1. La$_{8}$RuRh$_{3}$ [C222, orthorhombic]: r2SCAN stiffness coefficient c$_{11}$ 51.7 GPa, stiffness coefficient c$_{12}$ 18.3 GPa, stiffness coefficient c$_{13}$ 26.5 GPa, stiffness coefficient c$_{22}$ 42.2 GPa, stiffness coefficient c$_{23}$ 21.2 GPa, stiffness coefficient c$_{33}$ 62.1 GPa
2. Pb$_{2}$CoTeO$_{6}$ [R-3, rhombohedral]: r²SCAN+U stiffness coefficient c$_{15}$ 15.6 GPa